With r2SCAN, we obtain for tetragonal Sc3Rh2Sn (space group P4/mmm, #123) a unit cell volume of 112.0 Å³, a number of atoms in the cell of 6 and a volume per atom of 18.67 Å³.
Calculations on hexagonal Al2AgCu (space group P-6m2, #187) with EAM (force field) (remark: doubtful: it relaxed to a cell whose proportions differ from the given one's by over 8%) yield a unit cell volume (Z = 1) of 62.38 Å³.
Calculations on rhombohedral YAgOS (space group R-3m, #166) with AM05 yield a unit cell volume (hexagonal axes) of 404.4 Å³ and a number of formula units Z of 6.
Calculations on La3Ni2N3Sb2 (space group I4/mmm) with HSE06 yield a unit cell volume of 361.1 Å³, a number of atoms in the cell of 20 and a volume per atom of 18.06 Å³.
Calculations on monoclinic BaMnSe3 (space group C2/c, #15) with r2SCAN+rVV10 yield a unit cell volume of 502.8 Å³ and a number of formula units Z of 4.
With r2SCAN+rVV10, we obtain for trigonal Ca2MnI6 (space group P-31m, #162) a unit cell volume (Z = 1) of 344.9 Å³.
With HSE06, we obtain for orthorhombic InGa2AlAs4 (space group Amm2, #38) a unit cell volume of 386.0 Å³ and a number of formula units Z of 2.
Calculations on trigonal CuGaS2 (space group P3m1, #156) with LDA yield a unit cell volume (4 atoms) of 72.26 Å³.
Calculations on RbAuS2 (space group P4/mbm) with r2SCAN+rVV10 yield a unit cell volume of 207.4 Å³, a number of atoms in the cell of 8 and a volume per atom of 25.92 Å³.
Calculations on tetragonal Pb3Hf5Si8O32 (space group P-4m2, #115) with r2SCAN+rVV10 yield a unit cell volume of 527.5 Å³ and a number of atoms in the cell of 48.
Calculations on hexagonal WSbI (space group P-6m2, #187) with rev-vdW-DF2 yield a unit cell volume of 145.1 Å³ and a number of atoms in the cell of 6.
With PBEsol, we obtain for monoclinic CsH2PO3S (space group Cm, #8) a unit cell volume of 262.1 Å³ and a number of atoms in the cell of 16.
With r2SCANh, we obtain for tetragonal FrCsAt2 (space group P4/mmm, #123) a unit cell volume (4 atoms) of 214.1 Å³.
Calculations on tetragonal MgNi2Si2 (space group I4/mmm, #139) with r2SCAN yield a unit cell volume (10 atoms) of 138.4 Å³ and a volume per atom of 13.84 Å³.
Calculations on orthorhombic TiNbSi4 (space group F222, #22) with SevenNet-l3i5 (machine-learned potential) yield a unit cell volume (Z = 4) of 347.9 Å³.
Calculations on rhombohedral Au3AgZn4 (space group R-3m, #166) with PBEsol yield a unit cell volume (hexagonal axes) of 366.4 Å³ and a number of atoms in the cell of 24.
Calculations on orthorhombic Ti3NiPt2 (space group Cmmm, #65) with r2SCAN yield a unit cell volume of 176.3 Å³ and a number of formula units Z of 2.
Calculations on monoclinic Ga2Se2S (space group Cm, #8) with vdW-DF3-opt1 yield a unit cell volume of 441.6 Å³ and a number of formula units Z of 4.
Calculations on rhombohedral CsPt2Se3 (space group R-3m, #166) with LDA yield a unit cell volume (hexagonal axes) of 970.4 Å³ and a number of formula units Z of 6.
Calculations on LiCuF3 (space group Cc) with r2SCAN yield a unit cell volume of 207.8 Å³ and a number of formula units Z of 4.
Calculations on cubic Cs2LiRhF6 (space group Fm-3m, #225) with PBEsol yield a unit cell volume (Z = 4) of 613.3 Å³ and a volume per atom of 15.33 Å³.
Calculations on Sc2AsTe (space group P63/mmc) with PBEsol yield a unit cell volume of 175.9 Å³ and a number of formula units Z of 2.
With r2SCAN, we obtain for orthorhombic NaCa4(BO3)3 (space group Ama2, #40) a unit cell volume (Z = 4) of 772.5 Å³.
With r2SCAN, we obtain for KP2 (space group Fd-3m) a unit cell volume of 483.4 Å³, a number of atoms in the cell of 24 and a volume per atom of 20.14 Å³.